Computed values

Compound & Theory & Remark & Unrelaxed work of separation W$_{sep}$ [J m⁻²] & Interlayer spacing at the contact [Å] & Work function Φ of the contact [eV] & VL shift on addition of the two-dimensional layer [eV] \\
\hline
single-layer MoSSe (Se side down)/Au(110) interface & r²SCAN+rVV10 & - & 0.785 & 2.61 & 5.07 & 0.0390 \\
single-layer GaTe/TiSe$_{2}$ interface & r²SCAN+rVV10 & - & 0.237 & 3.563 & 5.524 & -0.334 \\
single-layer WS$_{2}$/TiN(100) interface & r²SCAN+rVV10 & - & 0.620 & 2.987 & 2.891 & 1.092 \\
single-layer Bi$_{2}$Se$_{3}$/Mo(110) interface & r²SCAN+rVV10 & the sheet didn't stay whole & 4.862 & 1.959 & 4.658 & 0.421 \\